Simulation summary

crystal & symmetry & theory & nearest neighbours (C–H) [Å] & nearest neighbours (C–O) [Å] & nearest neighbours (C–C) [Å] & nearest neighbours (C–Br) [Å] \\
\hline
triclinic C14H6Br2O2 & P-1 & r2SCAN+rVV10 & 1.08 & 1.22 & 1.38 & 1.89 \\